DFT results

Calculations on rucklidgeite (PbBi2Te4) with r²SCAN+rVV10 yield an energy above hull of 0.0 meV/atom, a cohesive energy of 2.94 eV/atom, a density of 7.78 g/cm³ and a formation energy with spin-orbit coupling of -0.250 eV/atom. In experiments on it, the density is 7.93 g/cm³ (trigonal, X-ray density) and the formation enthalpy is -150 kJ/mol.